Within Boltzmann equation in r2SCAN+U, perovskite CuSeO3 (Pnma) is found to have a wave-like tunneling fraction of the lattice thermal conductivity at 300 K from the Boltzmann transport equation with r2SCAN+U of 6.00 % and a r2SCAN+U BTE mode-averaged phonon linewidth normalized by frequency at 300 K of 2.00 %.